First-principles data

With r²SCAN+SOC, we obtain for Rb6Te2SeS (P3, No. 143) (remark: doubtful) a hole conductivity effective mass (directional harmonic mean) of 2.348 m_e.
With r²SCAN+rVV10, we obtain for indium(II) selenide(0001) surface (P-3m1, No. 164) a surface formation energy of 0.13 J m⁻².
With HSE06 hybrid DFT, we obtain for nickel(II) orthosilicate spinel (at 5 GPa) an average electron effective mass of 1.20 m_e.
Calculations on BiCrF6 (R-3, No. 148) with r²SCAN+U (remark: without LO-TO splitting) yield a top zone-centre optical mode of 576 1/cm.